[PBEsol+DMFT] Co4V2Si3Ge (Amm2): Sommerfeld constant = 44.52 mJ/(mol K²)
[PBEsol+DMFT] (110)-oriented ZrRuIrAl surface (F-43m), 4.4 Å thin film: Sommerfeld constant = 4.940 mJ/(mol K²)
[PBEsol+DMFT] Ba2PdNiSb2 (P-6m2), (0001) in-plane biaxial strain of +2.4%: Sommerfeld constant = 30.888 mJ/(mol K²)
[PBEsol+DMFT] Ta2Nb4Al7 (R-3m): Sommerfeld constant = 23.23 mJ/(mol K²)
[PBEsol+DMFT] K2ZrRuO6 (Fm-3m): Sommerfeld constant = 30.67 mJ/(mol K²)
[PBEsol+DMFT] (001)-oriented WMo2O6 surface (P4_2/mnm), 12.1 Å thin film: Sommerfeld constant = 12.699 mJ/(mol K²)
[PBEsol+DMFT] Co7Al (Fm-3m), +2.25% biaxial (001) strain at constant perpendicular cell length: Sommerfeld constant = 80.80 mJ/(mol K²)
[PBEsol+DMFT] HfFeGe (P4/nmm), (001) surface, 12.4 Å film: Sommerfeld constant = 2.982 mJ/(mol K²)
[PBEsol+DMFT] PdPtAg2 (F222): Sommerfeld constant = 3.644 mJ/(mol K²)
[PBEsol+DMFT] Ru4Zn3NiP4 (P-43m): Sommerfeld constant = 17.03 mJ/(mol K²)
[PBEsol+DMFT] HfTiFe8Zn2 (P-4m2), 1/1 superlattice: Sommerfeld constant = 143.9 mJ/(mol K²)
[PBEsol+DMFT] NbAu (P4/mmm): Sommerfeld constant = 4.908 mJ/(mol K²)
[PBEsol+DMFT] Co4Pt5Ni (P2/m): Sommerfeld constant = 170.3 mJ/(mol K²)
[PBEsol+DMFT] BaNi3Li2 (P6/mmm), cell parameters taken from BaNi3Zn2: Sommerfeld constant = 9.030 mJ/(mol K²)
[PBEsol+DMFT] TiIrRuGe (I-4m2): Sommerfeld constant = 3.096 mJ/(mol K²)
[PBEsol+DMFT] (100)-oriented ErFe2Si2 surface (I4/mmm), 7.8 Å thin film: Sommerfeld constant = 49.980 mJ/(mol K²)
[PBEsol+DMFT] D019 Fe3Ge (P6_3/mmc), (0001) in-plane biaxial strain of -3.6%: Sommerfeld constant = 75.28 mJ/(mol K²)
[PBEsol+DMFT] CoNi2 (P-3m1): Sommerfeld constant = 51.39 mJ/(mol K²)
[PBEsol+DMFT] ZrV2S2Se4 (C2/m): Sommerfeld constant = 34.668 mJ/(mol K²)
[PBEsol+DMFT] Ru2Ir2Co (R3m), (11-20) surface, 5.3 Å film: Sommerfeld constant = 34.490 mJ/(mol K²)
[PBEsol+DMFT] CoAlGe (P4/nmm), (100) surface, 7.8 Å film: Sommerfeld constant = 6.735 mJ/(mol K²)
[PBEsol+DMFT] SnVMoS6 (P3m1), under an applied pressure of 1 GPa: Sommerfeld constant = 25.605 mJ/(mol K²)
[PBEsol+DMFT] TiPtS2Se2 (P-3m1): Sommerfeld constant = 1.896 mJ/(mol K²)
[PBEsol+DMFT] (10-10)-oriented Ta2RuN3 surface (P-62m), 8.9 Å thin film: Sommerfeld constant = 8.208 mJ/(mol K²)
[PBEsol+DMFT] Fe3InAl2 (P4/mmm): Sommerfeld constant = 84.96 mJ/(mol K²)
[PBEsol+DMFT] (100)-oriented CrRh3 surface (I4/mmm), 3.7 Å thin film: Sommerfeld constant = 20.752 mJ/(mol K²)
[PBEsol+DMFT] LiPdP (F-43m): Sommerfeld constant = 3.708 mJ/(mol K²)
[PBEsol+DMFT] Ti8CoPd3 (P4/mmm), (110) in-plane biaxial strain of +1%: Sommerfeld constant = 28.45 mJ/(mol K²)
[PBEsol+DMFT] Co3Ni5Ge4 (P3m1): Sommerfeld constant = 25.22 mJ/(mol K²)
[PBEsol+DMFT] triiron boride (Fe3B) (I-42m), (001) in-plane biaxial strain of +3%: Sommerfeld constant = 56.40 mJ/(mol K²)
[PBEsol+DMFT] Ru3Al (Fm-3m), cell parameters taken from Fe3Al: Sommerfeld constant = 14.304 mJ/(mol K²)
[PBEsol+DMFT] TiIrCoAl (P4mm), (110) surface, 4.3 Å film: Sommerfeld constant = 8.508 mJ/(mol K²)